CoRuAsO₆ (P-31c, no. 163); r2SCAN+U; splitting between the top valence band and the next same-spin band: 0.00 eV